Computed values

| Compound | Space group | System | Theory | Remark | net magnetization [μB per atom] | observed |
|---|---|---|---|---|---|---|
| ScZr8Nb7C16 | P-1, triclinic | - | PBEsol | - | 0.00 | - |
| ScCoMnGe2 | F222, orthorhombic | - | PBEsol | - | 0.58 | - |
| Nb2SiTe4 | P-1 | - | r2SCAN+rVV10 | - | 0.00 | - |
| LuGaO3 | P63cm, hexagonal | - | r2SCAN0 | - | 0.00 | - |
| ordered MnFeHf0.5Zr0.5Si2 | C222, orthorhombic | +3.6% shear, axes [010] and [001] | r2SCAN+rVV10 | - | 0.97 | - |
| Ba2MnO3 | C2/c, monoclinic | - | r2SCAN+U | - | 0.00 | - |
| MnCo2InN | P4/mmm, tetragonal | +0.8% uniaxial deformation along [001] | PBEsol | - | 0.76 | - |
| NpOCl4 | I4/m, tetragonal | - | r2SCAN+rVV10 | - | 0.00 | - |
| Li3Rh | P63/mmc | - | r²SCAN | - | 0.00 | - |
| DyAgCu4 | F-43m | - | PBEsol | doubtful: the run may have ended in a false, metastable or unconverged electronic or spin state | 0.80 | saturation moment per atom = 1.47 μB (AuBe5 type, polycrystal, 4.2 K, extrapolated to infinite field, Faraday magnetization) |
| InZr3S6 | P21/m, monoclinic | - | r²SCAN | - | 0.00 | - |
| IrTaNbO7 | Pna21, orthorhombic | - | r2SCAN+rVV10 | - | 0.00 | - |